Calculations on TiTaAl$_{6}$ (#123) with DFT (r2SCAN) yield a 450 nm reflectance of 58 %, a 550 nm reflectance of 54 %, a 633 nm reflectance of 51 % and a 650 nm reflectance of 51 %.